First-principles data

lithium hexafluorotitanate (P-31m), on the lattice of Li2HfF6 | DD-PBE0 | computed E_g^dir 9.407 eV
B1 strontium oxide, +1.5% uniaxial strain along [001] | PBEsol+SOC | computed E_g^dir 3.247 eV [lab value: unstrained SrO (NaCl structure, Fm-3m): smallest direct gap 5.79 eV (2 K, at X)]
PtS3Se3Sn2 (P3m1), at 1.5 GPa | CAM-B3LYP | computed E_g^dir 4.441 eV
O3SnTi (P21/m), -1.2% biaxial strain in the (010) plane | hybrid DFT (HSE06) | computed E_g^dir 3.152 eV
C4H8N2S2 (C2/c) | HISS | computed E_g^dir 5.859 eV | orientationally averaged effective hole mass (harmonic average) 3.789 mₑ
CdCu2GeSeTe3 (Cm), -1.5% biaxial strain in the (001) plane | HSE03+SOC | computed E_g^dir 0.381 eV
ordered PbS0.25Te0.75 (C2/m) | DFT-LDA | computed E_g^dir 0.613 eV
C7H5IO2 (P21) | r2SCAN+D3(BJ) | computed E_g^dir 2.471 eV
ordered Cd0.5Zn0.5O (P-4m2), on the lattice of MgZnO2 | PBEsol0+SOC | computed E_g^dir 2.162 eV
Al3GaIn2Sb6 (P-4m2) | AK13 | computed E_g^dir 1.201 eV
I5RbZn2 (C2) | WC | computed E_g^dir 3.070 eV
BBe2HO3 (R-3c), -1.5% biaxial strain in the (0001) plane | hybrid DFT (HSE06) | computed E_g^dir 7.832 eV | orientationally averaged effective hole mass (harmonic average) 1.417 mₑ | total energy per atom referenced to zero strain 6.129 meV/atom | average of the two in-plane principal stresses (tension taken as positive) -6.762 GPa
ordered Mg0.8Zn0.2Se (R3m), +3% uniaxial strain along [1-100] | hybrid DFT (HSE06) | computed E_g^dir 2.837 eV | total energy per atom referenced to zero strain 3.883 meV/atom | uniaxial stress (+ tensile, − compressive) 1.647 GPa
indium tantalate (Cmmm), +4.5% biaxial strain in the (001) plane | optB88-vdW | computed E_g^dir 2.116 eV
Ba3Mg4Sb6Zn2 (P31m), -1.6% uniaxial strain along [11-20] | M06-SX | computed E_g^dir 1.286 eV
Br3CsK2 (Immm), at 2 GPa | rev-vdW-DF2 | computed E_g^dir 4.343 eV